Calculated properties

Within N12-SX, Rh1 V7 in Im-3m, cubic is found to have a density of states N(E) averaged over approximately E_F ± 0.2 eV of 0.844 states/eV per atom. Within DFT-HSE06, TiPdAu2 in Pmmn is found to have a density of states N(E) averaged over approximately E_F ± 0.2 eV of 0.411 states/eV per atom. Within HSEsol, Al2 Nb5 W1 in P-4m2, tetragonal (lattice fixed to that of WMo5Al2) is found to have a density of states N(E) averaged over approximately E_F ± 0.2 eV of 0.883 states/eV per atom. Within DFT-PBEsol, Cu1 Ni1 Te1 in F-43m, cubic (P = 15 GPa) is found to have a density of states N(E) averaged over approximately E_F ± 0.2 eV of 0.428 states/eV per atom and a mean carrier speed at the Fermi energy of 7.068 10⁵ m/s. Al1 Au4 Ga1 La2 Zn2 in C222, orthorhombic (shear strain of +1.8% between the [100] and [010] directions) was studied in HSEsol (remark: doubtful: the k-mesh, or the interpolation on it, may be too coarse), where its density of states N(E) averaged over approximately E_F ± 0.2 eV equals 0.520 states/eV per atom. Nb1 Te4 W1 in Cm, monoclinic was studied in rVV10, where its density of states N(E) averaged over approximately E_F ± 0.2 eV equals 0.441 states/eV per atom, its G_VRH equals 21.99 GPa, its aggregate Young's modulus Y (VRH) equals 57.06 GPa and its Poisson's ratio (Voigt–Reuss–Hill average) equals 0.297. Within PBEsol+D3, CrB-type calcium monosilicide (uniaxially strained by -1% along [100]) is found to have a density of states N(E) averaged over approximately E_F ± 0.2 eV of 0.479 states/eV per atom, a mean carrier speed at the Fermi energy of 3.762 10⁵ m/s, a strain energy per atom of 0.722 meV/atom and a tension-positive uniaxial stress of -0.904 GPa. Within rMS-RPBEl, Ag2 Ga1 Pd4 Zn1 in P4/mmm, tetragonal (lattice fixed to that of Pd4Ag2ZnHg) is found to have a density of states N(E) averaged over approximately E_F ± 0.2 eV of 0.289 states/eV per atom. Mg2Sc2Cu in I4/mmm (-1% uniaxial strain along [100]) was studied in DFT-HSE06, where its density of states N(E) averaged over approximately E_F ± 0.2 eV equals 0.414 states/eV per atom. Within DFT-r2SCAN, In3Al2P5 in P4/mmm is found to have a density of states N(E) averaged over approximately E_F ± 0.2 eV of 0.305 states/eV per atom. Ag2 Ba1 In1 Se4 in I-42m, tetragonal was studied in HISS, where its density of states N(E) averaged over approximately E_F ± 0.2 eV equals 0.283 states/eV per atom. Within optB88-vdW, S1 Se1 Ti1 in P-3m1, trigonal is found to have a density of states N(E) averaged over approximately E_F ± 0.2 eV of 0.238 states/eV per atom. Within DFT-PBEsol, In4 S4 Se1 Te1 in C2/m, monoclinic is found to have a density of states N(E) averaged over approximately E_F ± 0.2 eV of 0.411 states/eV per atom. Ge1 Ni1 Pd1 in P4/nmm, tetragonal was studied in MGGAC, where its density of states N(E) averaged over approximately E_F ± 0.2 eV equals 0.162 states/eV per atom. Within rVV10, XeF2 (xenon difluoride) in Fm-3m, cubic (remark: doubtful: a missing or small moment may come from starting with too little spin, or none) is found to have a density of states N(E) averaged over approximately E_F ± 0.2 eV of 2.220 states/eV per atom, a mean carrier speed at the Fermi energy of 1.564 10⁵ m/s and a ΔE (vs. I4/mmm phase) of 667.5 meV/atom. Heusler TiFe2Sn was studied in WC, where its density of states N(E) averaged over approximately E_F ± 0.2 eV equals 0.266 states/eV per atom and its mean carrier speed at the Fermi energy equals 1.502 10⁵ m/s. Within DFT-PBEsol, C2 In1 Sc4 Sn1 in P-6m2, hexagonal is found to have a density of states N(E) averaged over approximately E_F ± 0.2 eV of 0.483 states/eV per atom, a G_VRH of 61.05 GPa, an aggregate Young's modulus Y (VRH) of 150.9 GPa, an elastic stiffness c11 of 190.3 GPa, an elastic stiffness c12 of 63.49 GPa and an elastic stiffness c13 of 41.62 GPa. Within rVV10, TaWSe2Te2 in P3m1 (+1% biaxial strain in the (0001) plane, other dimensions held) is found to have a density of states N(E) averaged over approximately E_F ± 0.2 eV of 0.533 states/eV per atom, a strain energy per atom of 2.441 meV/atom and a mean biaxial stress (tension positive) of 1.577 GPa. Zr3CuAl3Si2 in P-62m was studied in OFR2 (remark: doubtful: the average over energy may be far from the value at the Fermi level itself, and can even change the other way), where its density of states N(E) averaged over approximately E_F ± 0.2 eV equals 0.355 states/eV per atom. Al1 Ru5 W2 in Amm2, orthorhombic was studied in DFT-r2SCAN, where its density of states N(E) averaged over approximately E_F ± 0.2 eV equals 0.750 states/eV per atom. Within SCAN+rVV10, B4 Fe2 Ti1 in Immm, orthorhombic (remark: doubtful) is found to have a density of states N(E) averaged over approximately E_F ± 0.2 eV of 0.497 states/eV per atom. Within MGGAC, Al3 Co1 W2 in R-3m, rhombohedral ((0001) biaxial strain, ε = -3%) is found to have a density of states N(E) averaged over approximately E_F ± 0.2 eV of 0.262 states/eV per atom. N1 V4 in Pm-3m, cubic ((110) biaxial strain, ε = +1%) was studied in r2SCAN+rVV10, where its density of states N(E) averaged over approximately E_F ± 0.2 eV equals 1.047 states/eV per atom, its strain energy per atom equals -1.991 meV/atom and its mean biaxial stress (tension positive) equals -2.091 GPa. Within vdW-DF3-opt1, Ag5 Mg4 Zr1 in P4/mmm, tetragonal ((110) biaxial strain, ε = -1%) is found to have a density of states N(E) averaged over approximately E_F ± 0.2 eV of 0.481 states/eV per atom. Within DFT (LDA), Ba1 Mg4 Sr1 in Imm2, orthorhombic is found to have a density of states N(E) averaged over approximately E_F ± 0.2 eV of 0.912 states/eV per atom. Within DFT-r2SCAN, B2 Co1 Fe2 in Immm, orthorhombic (P = 15 GPa) is found to have a density of states N(E) averaged over approximately E_F ± 0.2 eV of 0.579 states/eV per atom, a spin polarization around the Fermi energy of -57.64 % and a largest on-site spin moment of 2.213 μ_B. Within rSCAN, Ag1 Hf1 Ir1 Sc1 in F-43m, cubic (lattice fixed to that of ScHfIrRh) is found to have a density of states N(E) averaged over approximately E_F ± 0.2 eV of 0.679 states/eV per atom and a mean carrier speed at the Fermi energy of 4.178 10⁵ m/s. Ca1 Cu2 Ge1 Ti1 in I-4m2, tetragonal was studied in DFT (LDA), where its density of states N(E) averaged over approximately E_F ± 0.2 eV equals 0.510 states/eV per atom. Within BEEF-vdW, Ag1 Pt2 Y2 in Immm, orthorhombic (remark: doubtful: it relaxed to a cell whose proportions differ from the given one's by over 8%) is found to have a density of states N(E) averaged over approximately E_F ± 0.2 eV of 0.470 states/eV per atom. Within DFT-PBEsol, AuBiOTe in Cmme is found to have a density of states N(E) averaged over approximately E_F ± 0.2 eV of 0.025 states/eV per atom, a G_VRH of 26.51 GPa, an aggregate Young's modulus Y (VRH) of 71.64 GPa, a Poisson's ratio (Voigt–Reuss–Hill average) of 0.351, a polycrystalline longitudinal elastic wave velocity v_l of 3.277 km s⁻¹ and a polycrystalline shear wave velocity of 1.570 km s⁻¹. Within GFN1-xTB (tight binding), Mo2 S2 Se4 Ti1 in P3m1, trigonal (remark: doubtful: it relaxed to a cell whose proportions differ from the given one's by over 8%) is found to have a density of states N(E) averaged over approximately E_F ± 0.2 eV of 0.541 states/eV per atom. Within r2SCAN+D3(BJ), TiSe2 (titanium diselenide) in P63mc, hexagonal (P = 1 GPa) (remark: doubtful: the average over energy may be far from the value at the Fermi level itself, and can even change the other way) is found to have a density of states N(E) averaged over approximately E_F ± 0.2 eV of 0.267 states/eV per atom.